First-principles data

Cs₂PdAt₆ (No. 225) by r²SCAN+rVV10 → hull distance 0.0 meV per atom, Fermi-level density of states 0.33 per eV per atom, bare Sommerfeld coefficient 7.11 mJ/(mol K²), ρ 7.12 g cm⁻³, formation energy per atom including spin-orbit coupling -0.767 eV atom⁻¹
Ag4HfTe4 (I-42m) by r²SCAN+rVV10 → S_vib(50 K) 95.4 J/(mol K), S_vib(100 K) 203.4 J/(mol K), S_vib(200 K) 342.0 J/(mol K), S_vib(298 K) 428.4 J/(mol K), S_vib(600 K) 583.2 J/(mol K), S_vib(1000 K) 697.5 J/(mol K)
non-crystalline ZrAlON (32.9 at.% Zr, 3.7 at.% Al, 47.6 at.% O and 15.9 at.% N) by r²SCAN+rVV10 (remark: a learned potential made the glass) → vibrational entropy at 300 K 2.20 k_B per atom, zero-point vibrational energy 70.2 meV per atom
CaMn₃Ga₄O₁₂ (No. 204) by r²SCAN+U → hull distance 97 meV per atom, Fermi-level density of states 0.30 per eV per atom, bare Sommerfeld coefficient 14.2 mJ/(mol K²), ρ 5.62 g cm⁻³
La₂Mg₂Te₅ (No. 115) by PET-MAD, harmonic, at constant volume, on a structure that the potential relaxed and DFT didn't → MLIP harmonic C_V(298 K) 216.0 J/(mol K)
BaCu₃Pd₄O₁₂ (No. 204) by r²SCAN+U → hull distance 52 meV per atom, Fermi-level density of states 0.18 per eV per atom, bare Sommerfeld coefficient 8.6 mJ/(mol K²), ρ 7.31 g cm⁻³
MnCo (P-6m2) by DFT (PBEsol) → S(298.15 K) 48.58 J/(mol K)
Mn₅Pt (No. 65), +1.12% [001]/[100] shear strain by PBEsol+DMFT → electronic heat capacity coefficient 68.82 mJ/(mol K²)
ZrTi₃Co₄ (No. 123) by r2SCAN meta-GGA → hull distance 32 meV per atom, energy of cohesion 5.19 eV atom⁻¹, Fermi-level density of states 0.58 per eV per atom, bare Sommerfeld coefficient 10.88 mJ/(mol K²), ρ 6.90 g cm⁻³
KLuO₂ (No. 166) by r2SCAN meta-GGA → S_vib(50 K) 7.6 J/(mol K), S_vib(100 K) 28.0 J/(mol K), S_vib(200 K) 68.4 J/(mol K), S_vib(298 K) 100.4 J/(mol K), S_vib(600 K) 164.4 J/(mol K), S_vib(1000 K) 214.0 J/(mol K)
Sc₅Hf (No. 38) by r2SCAN meta-GGA → hull distance 32 meV per atom, energy of cohesion 4.39 eV atom⁻¹, Fermi-level density of states 1.10 per eV per atom, bare Sommerfeld coefficient 15.48 mJ/(mol K²), ρ 4.59 g cm⁻³, formation energy per atom including spin-orbit coupling 0.029 eV atom⁻¹
BaY₂Si₃O₁₀ (No. 11) by r2SCAN meta-GGA → S_vib(50 K) 22 J/(mol K), S_vib(100 K) 77 J/(mol K), S_vib(200 K) 192 J/(mol K), S_vib(298 K) 290 J/(mol K), S_vib(600 K) 512 J/(mol K), S_vib(1000 K) 699 J/(mol K)
Nb₃VSe₂ (No. 99) by PBEsol+DMFT → electronic heat capacity coefficient 9.918 mJ/(mol K²)
CePuPBr₂ (No. 156) by r²SCAN+rVV10 → hull distance 0.0 meV per atom, energy of cohesion 4.76 eV atom⁻¹, Fermi-level density of states 0.46 per eV per atom, bare Sommerfeld coefficient 5.40 mJ/(mol K²), ρ 6.53 g cm⁻³, formation energy per atom including spin-orbit coupling -1.824 eV atom⁻¹
LaRu₂SiAs (No. 107) by PBEsol+DMFT → electronic heat capacity coefficient 4.970 mJ/(mol K²)
NbW₃Fe₈ (No. 156) by r2SCAN meta-GGA → hull distance 113 meV per atom, energy of cohesion 5.55 eV atom⁻¹, Fermi-level density of states 0.56 per eV per atom, bare Sommerfeld coefficient 16.0 mJ/(mol K²), ρ 11.5 g cm⁻³, formation energy per atom including spin-orbit coupling 0.098 eV atom⁻¹
non-crystalline silicon barium aluminum phosphorus oxide (Si₀.₆₈Ba₀.₁₆Al₀.₁P₀.₀₆O₁.₈₂) by r²SCAN+rVV10 (remark: a learned potential made the glass) → vibrational entropy at 300 K 1.97 k_B per atom, zero-point vibrational energy 96.4 meV per atom
BaYPdNiO₅ (No. 99) by PBEsol+DMFT → electronic heat capacity coefficient 16.290 mJ/(mol K²)
Sc₂CoCGe (No. 12) by PBEsol+DMFT → electronic heat capacity coefficient 8.750 mJ/(mol K²)
MgBe3O4 (Cm) by DFT (PBEsol) → mean clamped-ion dielectric constant 3.125, directionally averaged linear coefficient of thermal expansion (CTE) at room temperature 5.708 10⁻⁶/K, mode-averaged Grüneisen parameter at room temperature 1.001, constant-pressure heat capacity at room temperature 120.24 J/(mol K), S(298.15 K) 80.16 J/(mol K), polarization-averaged long-wavelength refractive index 1.768
Sr₄CaB₃N₆ (No. 229) by r2SCAN meta-GGA → hull distance 15 meV per atom, energy of cohesion 5.28 eV atom⁻¹, Fermi-level density of states 0.48 per eV per atom, bare Sommerfeld coefficient 15.7 mJ/(mol K²), ρ 3.84 g cm⁻³
Ba₃Ag₄In₇ (No. 12) by r2SCAN meta-GGA → hull distance 60 meV per atom, energy of cohesion 2.84 eV atom⁻¹, Fermi-level density of states 0.54 per eV per atom, bare Sommerfeld coefficient 17.6 mJ/(mol K²), ρ 7.17 g cm⁻³
VMnCo2 (Fm-3m) by r2SCAN meta-GGA → hull distance 0.0 meV per atom, energy of cohesion 4.55 eV atom⁻¹, Fermi-level density of states 0.66 per eV per atom, bare Sommerfeld coefficient 6.20 mJ/(mol K²), ρ 7.83 g cm⁻³
Ba2PdZn7 (P-4m2) by r2SCAN meta-GGA → hull distance 74 meV per atom, energy of cohesion 2.12 eV atom⁻¹, Fermi-level density of states 0.59 per eV per atom, bare Sommerfeld coefficient 13.9 mJ/(mol K²), ρ 6.43 g cm⁻³